Compound	Space group	Theory	Result
PuBaCsCl6	P-31c	r²SCAN+rVV10 shifted to the HSE06 gap	refractive index for 589 nm light polarised normal to the c axis 1.60; refractive index n in the crystallographic c direction at λ = 589 nm 1.57
Rh3Zr2Ca	P4/mmm	DFT (r2SCAN)	phonon-limited electrical resistivity at 300 K in the lowest-resistivity direction 12.60 μΩ·cm
HgK2Rb2As2	R-3m	r²SCAN+rVV10	theoretical minimum vertical gap between the valence and conduction bands 1.13 eV; theoretical Eg (with SOC) 0.98 eV
RbNaCa2AsSb	P4mm	DFT (r2SCAN)	ρ_calc 2.989 g/cm3; ⟨dNN⟩ 3.072 Å; lattice constant a 5.261 Å; cell length c 7.733 Å; average of the 14 shortest interatomic distances from the Na site 4.005 Å